According to r2SCAN+U, CrRuO4 (C2/m) has a unit cell volume of 242.4 Å³ and a number of formula units Z of 4.

At the PET-MAD-S 1.6 (machine-learned potential) level, SnPbC2 (P3m1, no. 156) shows a unit cell volume of 138.0 Å³, a number of atoms in the cell of 8 and a volume per atom of 17.26 Å³.

According to PBEsol, Pd2TlSe3 (R-3m, no. 166) has a unit cell volume (hexagonal axes) of 828.7 Å³ and a number of atoms in the cell of 36.

According to PET-OMat-S (machine-learned potential), TaTiGe2 (Pmmm, no. 47) has a unit cell volume (4 atoms) of 65.88 Å³.